DFT results

HSE06+SOC predicts that hole transport in triclinic SrCaAs2O7 (P-1, No. 2) (remark: The holes are so heavy that they may hop rather than move in bands, which the calculation assumes) has a Seebeck coefficient at 300 K (doping 1e+18 per cm³) of 764 μV/K, a Seebeck coefficient at 300 K (doping 1e+19 per cm³) of 566 μV/K, a Seebeck coefficient at 300 K (doping 1e+20 per cm³) of 367 μV/K and a Seebeck coefficient at 300 K (doping 1e+21 per cm³) of 164 μV/K. r2SCAN+SOC predicts that hole transport in orthorhombic ordered Mg0.5Zn0.5Se (Pmn21, No. 31) has a Seebeck coefficient at 300 K (doping 1e+18 per cm³) of 535 μV/K, a Seebeck coefficient at 300 K (doping 1e+19 per cm³) of 341 μV/K, a Seebeck coefficient at 300 K (doping 1e+20 per cm³) of 164 μV/K and a Seebeck coefficient at 300 K (doping 1e+21 per cm³) of 49 μV/K. r2SCAN+SOC gives n-type conduction in orthorhombic ordered In2Se0.5S2.5 (Pmmn, No. 59) (remark: The undoped crystal's own electrons and holes change the coefficient by 10 μV/K or more up to 10¹⁸ per cm³ at 900 K, and the second set's often at heavier doping and lower temperature too. Those values hang on the gap, and on giving electrons and holes the same relaxation time. r2SCAN usually makes a gap too narrow. HSE06 gives these bands a gap of 1.27 eV) a Seebeck coefficient at 300 K (doping 1e+18 per cm³) of -248 μV/K, a Seebeck coefficient at 300 K (doping 1e+19 per cm³) of -92 μV/K and a Seebeck coefficient at 300 K (doping 1e+20 per cm³) of -26 μV/K. HSE06+SOC gives n-type conduction in minium (Pb3O4) a Seebeck coefficient at 300 K (doping 1e+18 per cm³) of -364 μV/K, a Seebeck coefficient at 300 K (doping 1e+19 per cm³) of -178 μV/K and a Seebeck coefficient at 300 K (doping 1e+20 per cm³) of -53 μV/K. r2SCAN+SOC predicts that n-type conduction in orthorhombic La2ZnO4 (Pnma, No. 62) has a Seebeck coefficient at 300 K (doping 1e+18 per cm³) of -429 μV/K, a Seebeck coefficient at 300 K (doping 1e+19 per cm³) of -236 μV/K and a Seebeck coefficient at 300 K (doping 1e+20 per cm³) of -81 μV/K. HSE06+SOC predicts that holes in Ba3Sc2O6 (I4/mmm) has a Seebeck coefficient at 300 K (doping 1e+18 per cm³) of 579 μV/K, a Seebeck coefficient at 300 K (doping 1e+19 per cm³) of 381 μV/K, a Seebeck coefficient at 300 K (doping 1e+20 per cm³) of 191 μV/K and a Seebeck coefficient at 300 K (doping 1e+21 per cm³) of 77 μV/K. HSE06+SOC predicts that hole transport in orthorhombic CuInTiS4 (Imma, No. 74) has a Seebeck coefficient at 300 K (doping 1e+18 per cm³) of 443 μV/K, a Seebeck coefficient at 300 K (doping 1e+19 per cm³) of 252 μV/K, a Seebeck coefficient at 300 K (doping 1e+20 per cm³) of 121 μV/K and a Seebeck coefficient at 300 K (doping 1e+21 per cm³) of 78 μV/K. r2SCAN+SOC predicts that n-type conduction in orthorhombic Rb2ZnH4 (Pnma, No. 62) has a Seebeck coefficient at 300 K (doping 1e+18 per cm³) of -564 μV/K, a Seebeck coefficient at 300 K (doping 1e+19 per cm³) of -368 μV/K, a Seebeck coefficient at 300 K (doping 1e+20 per cm³) of -186 μV/K and a Seebeck coefficient at 300 K (doping 1e+21 per cm³) of -49 μV/K. r2SCAN+SOC gives n-type conduction in rhombohedral Ba2Sr(AsO4)2 (R-3m, No. 166) a Seebeck coefficient at 300 K (doping 1e+18 per cm³) of -385 μV/K, a Seebeck coefficient at 300 K (doping 1e+19 per cm³) of -197 μV/K and a Seebeck coefficient at 300 K (doping 1e+20 per cm³) of -61 μV/K. HSE06+SOC predicts that n-type conduction in orthorhombic Ba3Sb2O (Pbam, No. 55) has a Seebeck coefficient at 300 K (doping 1e+18 per cm³) of -555 μV/K, a Seebeck coefficient at 300 K (doping 1e+19 per cm³) of -358 μV/K, a Seebeck coefficient at 300 K (doping 1e+20 per cm³) of -168 μV/K and a Seebeck coefficient at 300 K (doping 1e+21 per cm³) of -43 μV/K. HSE06+SOC gives hole transport in tetragonal Li2CaSiO4 (I-42m, No. 121) a Seebeck coefficient at 300 K (doping 1e+18 per cm³) of 622 μV/K, a Seebeck coefficient at 300 K (doping 1e+19 per cm³) of 425 μV/K, a Seebeck coefficient at 300 K (doping 1e+20 per cm³) of 238 μV/K and a Seebeck coefficient at 300 K (doping 1e+21 per cm³) of 121 μV/K. r2SCAN+SOC predicts that hole transport in orthorhombic BaMgF4 (Cmc21, No. 36) (remark: The holes are so heavy that they may hop rather than move in bands, which the calculation assumes) has a Seebeck coefficient at 300 K (doping 1e+18 per cm³) of 860 μV/K, a Seebeck coefficient at 300 K (doping 1e+19 per cm³) of 661 μV/K, a Seebeck coefficient at 300 K (doping 1e+20 per cm³) of 463 μV/K and a Seebeck coefficient at 300 K (doping 1e+21 per cm³) of 264 μV/K. r2SCAN+SOC gives n-type conduction in rhombohedral YAg3S3 (R-3, No. 148) a Seebeck coefficient at 300 K (doping 1e+18 per cm³) of -380 μV/K, a Seebeck coefficient at 300 K (doping 1e+19 per cm³) of -194 μV/K, a Seebeck coefficient at 300 K (doping 1e+20 per cm³) of -77 μV/K and a Seebeck coefficient at 300 K (doping 1e+21 per cm³) of -72 μV/K. HSE06+SOC predicts that hole transport in orthorhombic perovskite BiInO3 (Pna21, No. 33) has a Seebeck coefficient at 300 K (doping 1e+18 per cm³) of 765 μV/K, a Seebeck coefficient at 300 K (doping 1e+19 per cm³) of 567 μV/K, a Seebeck coefficient at 300 K (doping 1e+20 per cm³) of 369 μV/K and a Seebeck coefficient at 300 K (doping 1e+21 per cm³) of 177 μV/K. HSE06+SOC predicts that holes in BaAgSF (P4/nmm) has a Seebeck coefficient at 300 K (doping 1e+18 per cm³) of 628 μV/K, a Seebeck coefficient at 300 K (doping 1e+19 per cm³) of 430 μV/K, a Seebeck coefficient at 300 K (doping 1e+20 per cm³) of 234 μV/K and a Seebeck coefficient at 300 K (doping 1e+21 per cm³) of 57 μV/K. HSE06+SOC gives electrons in AgHgAsS3 (Cc) a Seebeck coefficient at 300 K (doping 1e+18 per cm³) of -438 μV/K, a Seebeck coefficient at 300 K (doping 1e+19 per cm³) of -244 μV/K, a Seebeck coefficient at 300 K (doping 1e+20 per cm³) of -81 μV/K and a Seebeck coefficient at 300 K (doping 1e+21 per cm³) of -29 μV/K. r2SCAN+SOC gives n-type conduction in hexagonal Ca7H12Cl2 (P-6, No. 174) a Seebeck coefficient at 300 K (doping 1e+18 per cm³) of -721 μV/K, a Seebeck coefficient at 300 K (doping 1e+19 per cm³) of -523 μV/K, a Seebeck coefficient at 300 K (doping 1e+20 per cm³) of -327 μV/K and a Seebeck coefficient at 300 K (doping 1e+21 per cm³) of -147 μV/K. HSE06+SOC gives hole transport in triclinic C11H9CuIN3O (P-1, No. 2) (remark: The holes are so heavy that they may hop rather than move in bands, which the calculation assumes) a Seebeck coefficient at 300 K (doping 1e+18 per cm³) of 722 μV/K, a Seebeck coefficient at 300 K (doping 1e+19 per cm³) of 524 μV/K, a Seebeck coefficient at 300 K (doping 1e+20 per cm³) of 324 μV/K and a Seebeck coefficient at 300 K (doping 1e+21 per cm³) of 112 μV/K. HSE06+SOC predicts that n-type conduction in monoclinic CuNbO3 (C2/m, No. 12) has a Seebeck coefficient at 300 K (doping 1e+18 per cm³) of -741 μV/K, a Seebeck coefficient at 300 K (doping 1e+19 per cm³) of -543 μV/K, a Seebeck coefficient at 300 K (doping 1e+20 per cm³) of -344 μV/K and a Seebeck coefficient at 300 K (doping 1e+21 per cm³) of -140 μV/K. HSE06+SOC predicts that n-type conduction in quaternary Heusler TiFeCoAl has a Seebeck coefficient at 300 K (doping 1e+18 per cm³) of -710 μV/K, a Seebeck coefficient at 300 K (doping 1e+19 per cm³) of -512 μV/K, a Seebeck coefficient at 300 K (doping 1e+20 per cm³) of -315 μV/K and a Seebeck coefficient at 300 K (doping 1e+21 per cm³) of -130 μV/K. HSE06+SOC predicts that n-type conduction in tetragonal TlGaSe2 (I4/mcm, No. 140) has a Seebeck coefficient at 300 K (doping 1e+18 per cm³) of -367 μV/K, a Seebeck coefficient at 300 K (doping 1e+19 per cm³) of -181 μV/K and a Seebeck coefficient at 300 K (doping 1e+20 per cm³) of -59 μV/K. HSE06+SOC gives n-type conduction in rhombohedral AgBi2RhO6 (R3, No. 146) a Seebeck coefficient at 300 K (doping 1e+18 per cm³) of -569 μV/K, a Seebeck coefficient at 300 K (doping 1e+19 per cm³) of -372 μV/K, a Seebeck coefficient at 300 K (doping 1e+20 per cm³) of -186 μV/K and a Seebeck coefficient at 300 K (doping 1e+21 per cm³) of -59 μV/K. r2SCAN+SOC predicts that electrons in Lu3BC3 (Cmcm) (remark: The undoped crystal's own electrons and holes change the coefficient by 10 μV/K or more up to 10²¹ per cm³ at 300 K, up to 10²¹ at 600 K and up to 10²¹ at 900 K, and the second set's often at heavier doping and lower temperature too. Those values hang on the overlap, and on giving electrons and holes the same relaxation time. r2SCAN can close a real gap) has a Seebeck coefficient at 300 K (doping 1e+18 per cm³) of -4 μV/K, a Seebeck coefficient at 300 K (doping 1e+20 per cm³) of -5 μV/K and a Seebeck coefficient at 300 K (doping 1e+21 per cm³) of -4 μV/K. r2SCAN+SOC predicts that n-type conduction in monoclinic ordered AgBSe0.5S1.5 (C2, No. 5) has a Seebeck coefficient at 300 K (doping 1e+18 per cm³) of -371 μV/K, a Seebeck coefficient at 300 K (doping 1e+19 per cm³) of -184 μV/K and a Seebeck coefficient at 300 K (doping 1e+20 per cm³) of -56 μV/K.